First-principles data

Ti4Co6Rh2In3Ga in R-3m, double counting: fixed, bands: r2scan, kelvin: 600; r2SCAN+DMFT at 600 K with a fixed double counting; magnetic ions' share of the states at the poorer edge of the gap by DMFT, taken as 0 if there is no gap or a wide band sets it 0.00 %; electronic heat capacity coefficient by DMFT 80 mJ/(mol K²)
SrIrPdGaSn in P4/nmm; r2SCAN meta-GGA; energy above hull 51 meV/atom; cohesive energy 4.48 eV/atom; states at Fermi level 0.49 per eV per atom; unenhanced Sommerfeld coefficient 5.80 mJ/(mol K²); density 9.07 g/cm³; formation energy with spin-orbit coupling -0.648 eV/atom
Ca₃Zn₃Te₂O₁₂ in #230; r2SCAN meta-GGA; isochoric heat capacity (50 K) 50 J/(mol K); isochoric heat capacity (100 K) 154 J/(mol K); isochoric heat capacity (200 K) 302 J/(mol K); isochoric heat capacity (298 K) 380 J/(mol K); isochoric heat capacity (600 K) 462 J/(mol K); isochoric heat capacity (1000 K) 484 J/(mol K)
LaRh₂O₆ in #162; r2SCAN meta-GGA; isochoric heat capacity (50 K) 32.4 J/(mol K); isochoric heat capacity (100 K) 72.0 J/(mol K); isochoric heat capacity (200 K) 137.7 J/(mol K); isochoric heat capacity (298 K) 173.7 J/(mol K); isochoric heat capacity (600 K) 209.7 J/(mol K); isochoric heat capacity (1000 K) 218.7 J/(mol K)